{"formula": "KNa2LaI6", "sg": "#146", "xc": "MACE-MPA-0 (machine-learned potential)", "cell volume (hexagonal axes) [Å³]": 1350, "number of atoms in the cell": 30}
{"formula": "BaMgSbH", "sg": "#129", "xc": "SCAN+rVV10", "cell volume [Å³]": 202.3, "number of atoms in the cell": 8}
{"formula": "Mg4NiGa12", "sg": "Im-3m", "xc": "r²SCAN", "cell volume (Z = 2) [Å³]": 585.1, "volume per atom [Å³]": 17.21}
{"formula": "LiZnBiF6", "sg": "#143", "xc": "SCAN+rVV10", "cell volume (9 atoms) [Å³]": 101.1}